Calculated properties

r²SCAN predicts that Sr₂Zn₅Ge₃ [P4mm] has an elastic constant C11 of 119 GPa, an elastic constant C12 of 35.9 GPa, an elastic constant C13 of 37.5 GPa, an elastic constant C33 of 121 GPa, an elastic constant C44 of 44.8 GPa and an elastic constant C66 of 35.2 GPa.
r²SCAN predicts that LaY₃S₄ [Cmmm] has an elastic constant C44 of 25.9 GPa, an elastic constant C55 of 99.7 GPa and an elastic constant C66 of 22.9 GPa.
r²SCAN+rVV10 gives PdPtSe₄ [P2/m] an elastic constant C44 of 53.8 GPa, an elastic constant C55 of 24.6 GPa, an elastic constant C66 of 28.6 GPa, an elastic constant C15 of -1.2 GPa, an elastic constant C25 of -18.0 GPa and an elastic constant C35 of 18.6 GPa.
r²SCAN predicts that Hf₂ON₂ [P1] has an elastic constant C44 of 109 GPa, an elastic constant C55 of 104 GPa, an elastic constant C66 of 104 GPa, an elastic constant C14 of -1.3 GPa, an elastic constant C15 of 0.3 GPa and an elastic constant C16 of -1.3 GPa.
r²SCAN gives Mn2TiSe4 [Cm] an elastic constant C11 of 83.3 GPa, an elastic constant C12 of 29.3 GPa, an elastic constant C13 of 31.8 GPa, an elastic constant C22 of 111 GPa, an elastic constant C23 of 32.3 GPa and an elastic constant C33 of 89.5 GPa.
r²SCAN+rVV10 gives C₂₂H₄₂Si₂ [P1̄] an elastic constant C44 of 10.6 GPa, an elastic constant C55 of 9.4 GPa, an elastic constant C66 of 5.8 GPa, an elastic constant C14 of -4.8 GPa, an elastic constant C15 of -3.0 GPa and an elastic constant C16 of 2.0 GPa.
r²SCAN+rVV10 predicts that HF [Cmcm] has an elastic constant C11 of 42.9 GPa, an elastic constant C12 of 15.1 GPa, an elastic constant C13 of 5.3 GPa, an elastic constant C22 of 67.6 GPa, an elastic constant C23 of 5.3 GPa and an elastic constant C33 of 23.9 GPa.
r²SCAN+U predicts that FeTi₃(PO₄)₆ [R3] has an elastic constant C11 of 114 GPa, an elastic constant C12 of 19.1 GPa, an elastic constant C13 of 28.4 GPa, an elastic constant C33 of 58.3 GPa, an elastic constant C44 of 52.6 GPa and an elastic constant C14 of -9.5 GPa.